Calculated properties

Q: What does r2SCAN give for Nb₅PdRh₄ in P4/mmm?
A: The principal EFG component V_zz at the Pd site is -1.59 ×10²¹ V/m², the Pd-site field-gradient asymmetry parameter is 0.00, the Pd quadrupolar coupling magnitude is 25.3 MHz and the highest ν_NQR(Pd) is 7.60 MHz.

Task: estimate the r2SCAN result for Au₆MnZn₂ in C2/m.
Answer: principal EFG component V_zz at the Mn site -3.51 ×10²¹ V/m², Mn-site field-gradient asymmetry parameter 0.74, Mn quadrupolar coupling magnitude 28.0 MHz, highest ν_NQR(Mn) 7.74 MHz, principal EFG component V_zz at the Zn site -2.56 ×10²¹ V/m² and Zn-site field-gradient asymmetry parameter 0.22

Task: estimate the r2SCAN+U result for F₉NiRb₃Zn₂ in P3̄m1.
Answer: principal EFG component V_zz at the Zn site -0.017 ×10²¹ V/m², Zn-site field-gradient asymmetry parameter 0.47, Zn quadrupolar coupling magnitude 0.051 MHz, highest ν_NQR(Zn) 0.015 MHz, principal EFG component V_zz at the Ni site 0.009 ×10²¹ V/m² and Ni-site field-gradient asymmetry parameter 0.31

Q: What does r2SCAN give for CrPt₉Sb₂ in P4/mmm?
A: The principal EFG component V_zz at the Cr site is -3.53 ×10²¹ V/m², the Cr-site field-gradient asymmetry parameter is 0.00, the Cr quadrupolar coupling magnitude is 12.8 MHz, the highest ν_NQR(Cr) is 6.41 MHz, the principal EFG component V_zz at the Sb site is 1.39 ×10²¹ V/m² and the Sb-site field-gradient asymmetry parameter is 0.00.